orthorhombic Ru4Co3Au2 in Fmm2, orthorhombic
functional: HSEsol
remark: not the ground state; doubtful: it relaxed to a cell whose proportions differ from the given one's by over 8%
total spin moment: 10.68 μB per formula unit

orthorhombic Na2LiAlP2 in Ibam, orthorhombic
functional: r2SCAN+rVV10
total spin moment per formula unit: 0.00 μB

rhombohedral Cr2S3
functional: r2SCAN+rVV10
remark: the magnetic order is undecided
total magnetization: 0.00 μB per formula unit

monoclinic Co3Ni3GeSi2 in Pm, monoclinic
functional: LDA
remark: another spin order may be lower
magnetic moment: 1.27 μB/formula unit

trigonal Cs2MoI6 in P-3m1, trigonal
functional: r2SCAN
remark: another spin order may be lower
magnetic moment: 2.00 μB/formula unit

tetragonal CrPt6Sn in P4/mmm, tetragonal
functional: LDA
total spin moment: 2.75 μB per formula unit

orthorhombic Cu2InF6 in Pnnm, orthorhombic
functional: r2SCAN+U
magnetic moment per formula unit: 1.00 μB

tetragonal Ni15PdAl4 in P4/mmm, tetragonal
functional: r2SCAN
magnetic moment: 6.12 μB/formula unit

tetragonal MnCo7 in P4/mmm, tetragonal
functional: r2SCAN
remark: another spin order may be lower
total spin moment: 15.54 μB/formula unit

cubic NaAg3TiSe4 in P-43m, cubic
functional: r2SCAN+rVV10
magnetic moment: 0.00 μB per formula unit

trigonal CsAgIn2O4 in P-3m1, trigonal
functional: r2SCANh
magnetic moment: 0.00 μB/formula unit

rhombohedral NdTi5Sb in R3m, rhombohedral
functional: r2SCAN
remark: 4f moments left out
total spin moment per formula unit: 0.24 μB

hexagonal MnBC in P-6m2, hexagonal
functional: LAK
remark: another spin order may be lower
magnetic moment: 3.86 μB per formula unit

tetragonal Ca3UN4 in I4/mmm, tetragonal
functional: r2SCAN+rVV10
magnetic moment: 0.00 μB/formula unit

Y4PdTl12 in Im-3m
functional: r2SCAN
net moment per formula unit: 0.00 μB

MnPb4 in Fmmm
functional: r2SCAN
remark: not the ground state
total spin moment per formula unit: 0.00 μB

orthorhombic Mg2HgS3 in Fdd2, orthorhombic
functional: LDA
total spin moment per formula unit: 0.00 μB

orthorhombic V12AlSn2Sb in Pmmm, orthorhombic
functional: r2SCAN
magnetic moment: 0.00 μB/formula unit

cubic ErMgHg2 in Fm-3m, cubic
functional: r2SCAN
remark: 4f moments left out
magnetic moment: 0.00 μB per formula unit

tetragonal Ti4O5 in I4/m, tetragonal
functional: r2SCAN+U
total magnetic moment: 0.00 μB/formula unit

monoclinic CrP4 in C2/c, monoclinic
functional: vdW-DF2
remark: in its own antiferromagnetic order
magnetic moment: 0.00 μB/formula unit

orthorhombic Sr2SnO4 in Cmce, orthorhombic
functional: r2SCAN
magnetic moment: 0.00 μB/formula unit

PdRhO2 delafossite
functional: r2SCAN
net magnetic moment: 0.00 μB/formula unit

tetragonal Cu14CoGa5S20 in I-4, tetragonal
functional: r2SCAN
remark: the magnetic order is undecided
magnetic moment: 1.94 μB per formula unit

Ir4Co5 in I4/mmm
functional: LDA
net moment per formula unit: 2.92 μB

cubic TiTa3 in Fm-3m, cubic
functional: r2SCAN
net magnetic moment: 1.2 μB/formula unit

orthorhombic Rb4LiAlO4 in I222, orthorhombic
functional: r2SCAN
magnetic moment per formula unit: 0.00 μB

cubic Ti7WC8 in P4_332, cubic
functional: r2SCAN
magnetic moment: 0.00 μB per formula unit

Ce2O3 in P-3m1
functional: revPBE+D3
total spin moment: 2.0 μB/formula unit

rhombohedral Li3MgTeCl3 in R3m, rhombohedral
functional: r2SCAN+rVV10
total magnetic moment per formula unit: 0.00 Bohr magnetons

cubic Co3CdN in Pm-3m, cubic
functional: PBEsol
magnetic moment: 3.05 μB/formula unit

CuGa2VN4 in Pm
functional: r2SCAN
remark: the magnetic order is undecided
total magnetization: 0.06 μB per formula unit